DFT results

compound & space group & method & remark & result & observed \\
\hline
Sn$_{2}$Tl$_{4}$FeSc$_{2}$ & I4/mmm, no. 139 & PBEsol & doubtful: the cell is unstable against strain in DFT & elastic stiffness constant C$_{11}$ 93.36 GPa; elastic stiffness constant C$_{12}$ 32.21 GPa; elastic stiffness constant C$_{13}$ 44.48 GPa; elastic stiffness constant C$_{33}$ 109.4 GPa; elastic stiffness constant C$_{44}$ -26.26 GPa & - \\
LiMgHgP & F-43m & PET-OMat-S (machine-learned potential) & - & elastic stiffness constant C$_{11}$ 100.1 GPa; elastic stiffness constant C$_{12}$ 24.70 GPa; elastic stiffness constant C$_{44}$ -0.46 GPa & - \\
rock-salt NaF & Fm-3m & SCAN & - & elastic stiffness constant C$_{11}$ 132 GPa; elastic stiffness constant C$_{12}$ 23.4 GPa; elastic stiffness constant C$_{13}$ 23.4 GPa & C11 = 97 GPa (NaCl type, single crystal, 300 K), C12 = 24.4 GPa (single crystal, 298 K) \\
CrOCl & Pmmn, no. 59 & PBE+U & from a calculation that gave no moduli & elastic stiffness constant C$_{11}$ 144 GPa; elastic stiffness constant C$_{12}$ 24.5 GPa; elastic stiffness constant C$_{13}$ 1.1 GPa; elastic stiffness constant C$_{33}$ 2.7 GPa; elastic stiffness constant C$_{44}$ 0.6 GPa; elastic stiffness constant C$_{66}$ 47.8 GPa & - \\
AgPt$_{2}$Sc & P4/mmm, no. 123 & PET-OMAD-S (machine-learned potential) & doubtful: the cell is unstable against strain in DFT & elastic stiffness constant C$_{11}$ 161.7 GPa; elastic stiffness constant C$_{12}$ 179.8 GPa; elastic stiffness constant C$_{13}$ 119.2 GPa; elastic stiffness constant C$_{33}$ 241.5 GPa; elastic stiffness constant C$_{44}$ 71.07 GPa & - \\
CuNaS & F$\bar{4}$3m, no. 216 & PBEsol+D3(BJ) & doubtful: the cell is unstable against strain in DFT & elastic stiffness constant C$_{11}$ 99.90 GPa; elastic stiffness constant C$_{12}$ 37.87 GPa; elastic stiffness constant C$_{44}$ -12.14 GPa & - \\
InNa$_{2}$H$_{5}$ & P4/mmm, no. 123 & PET-OMAD-S (machine-learned potential) & doubtful: the cell is unstable against strain in DFT & elastic stiffness constant C$_{11}$ 34.82 GPa; elastic stiffness constant C$_{12}$ 1.01 GPa; elastic stiffness constant C$_{13}$ 7.13 GPa; elastic stiffness constant C$_{33}$ 73.93 GPa; elastic stiffness constant C$_{44}$ -10.56 GPa & - \\